Ba3Er2Cu2PtO10 (space group C2/m) was studied in DFT (r2SCAN) (remark: 4f levels left out), where its distance to the convex hull equals 0.0 meV atom⁻¹, its density ρ equals 7.99 g/cc, its net magnetic moment excluding 4f moments equals 0.00 μB per formula unit and its spin-orbit-corrected formation energy per atom equals -2.434 eV/atom.